At the r²SCAN level, K2Tl2MnO6 in C2/m shows an E above hull of 54 meV per atom, an E_coh of 3.76 eV atom⁻¹, a crystallographic density D_x of 6.26 g cm⁻³ and a ΔE_f with SOC of -1.372 eV atom⁻¹.